formula; symmetry; system; method; paramagnetic Curie temperature θ_p by energy-mapping analysis with HSE06 [K]
Mn₃WO₆; R3; transition: either; HSE06 fit to orders; -246